Computed values

## CsCuTe3Zr in P2_1/m, No. 11
r²SCAN+rVV10 results
net moment per formula unit: 0.00 μB